Computed values

Within DFT-r2SCAN, interstitial Cu in Ti3Ni7 (space group C2/m) is found to have a volume that one added Cu atom takes up of 18.2 Å³ and a change of the cell's net moment with one Cu atom added of 0.00 μB.